Computed values

[HSE06 hybrid DFT] TiMoSe2Te2 (P3m1): calculated band-gap energy = 0.00 eV
[r2SCAN meta-GGA] Ba4Cu2O7 (Cmmm): calculated band-gap energy = 0.80 eV
[HSE06 hybrid DFT] BaCaSb (P4/nmm): calculated band-gap energy = 0.00 eV
[rSCAN] D022 MoNi3 (I4/mmm): calculated band-gap energy = 0.00 eV
[r2SCAN meta-GGA] TiTaRhAu (P4mm): calculated band-gap energy = 0.00 eV
[N12-SX] LiTlS (P3m1): calculated band-gap energy = 2.02 eV
[HISS] Sr3Cu4Al2 (C2/m), (110) surface plane, 8.0 Å thick film: calculated band-gap energy = 0.00 eV
[HSE06 hybrid DFT] C26H48Cl2P2Pd (P1): calculated band-gap energy = 4.39 eV
[DD-r²SCANH with spin-orbit coupling] CsYP2Se6 (P312): calculated band-gap energy = 3.87 eV
[HSE06 hybrid DFT] KTaB2O6 (Pmn21): calculated band-gap energy = 5.27 eV
[HSE06 hybrid DFT] Rb2Pa2UTe6 (C2/m): calculated band-gap energy = 0.00 eV
[r²SCAN+rVV10] C13H10ClNO2 (P1): calculated band-gap energy = 2.24 eV